PET-OMat-S (machine-learned potential) predicts that AgO6V2 (space group P-1) has a unit-cell volume (9 atoms) of 131.0 Å³. HSE06+D3(BJ) gives NbS2Se2W (space group P-6m2) a conventional cell volume (6 atoms) of 110.9 Å³ and a volume per atom of 18.49 Å³. DFT-PBEsol predicts that C2Lu6SnZn (space group P4/mmm) has a volume of the conventional unit cell (10 atoms) of 205.8 Å³. r²SCAN+D4 predicts that Cu3AgIn (space group Cm) has a cell volume (10 atoms) of 143.6 Å³.